First-principles data

[r²SCAN+rVV10] ZnIn2SeS3 (space group P1): bulk modulus K = 41 GPa
[r²SCAN] Tutton salt Tl₂Cu(SeO₄)₂·6H₂O: bulk modulus K = 26 GPa
[PBEsol] Sr2CuAgAl4Si2 (space group C2) (remark: doubtful: it relaxed to a cell whose proportions differ from the given one's by over 8%): bulk modulus K = 73 GPa
[r²SCAN] L1₁-ordered PtCu: bulk modulus K = 219 GPa
[r²SCAN+rVV10] Mn6Sb2S9 (space group P-31m): bulk modulus K = 72 GPa
[r²SCAN] SnP₄ (space group P2₁/c): bulk modulus K = 37 GPa
[r²SCAN] Y₂MgO₄ (space group Fd3̄m): bulk modulus K = 125 GPa
[r²SCAN+rVV10] Ba5Pd4Cu4 (space group Immm): bulk modulus K = 44 GPa
[r²SCAN] Ca₃Al (space group P6₃/m): bulk modulus K = 22 GPa
[r²SCAN] V3CrAl (space group C2/m): bulk modulus K = 128 GPa
[r²SCAN] SrRh₆Sb₃As (space group P6̄m2): bulk modulus K = 160 GPa
[r²SCAN] MgTiCu₄In₂ (space group P4/mmm): bulk modulus K = 107 GPa
[r²SCAN] MgMnN2 (space group R-3m): bulk modulus K = 218 GPa
[r²SCAN] V₂InC (space group P6₃/mmc): bulk modulus K = 166 GPa
[PBEsol] Ti₃NbSi₈ (space group Cm): bulk modulus K = 149 GPa
[r²SCAN+rVV10] C₉H₁₄AgN₃O₅ (space group P1̄): bulk modulus K = 18 GPa